DFT results

formula, space group, case, functional, WF [eV]
intermetallic RaAu, "Pnma, No. 62", (2 1 1) surface plane, DFT (r2SCAN), 2.36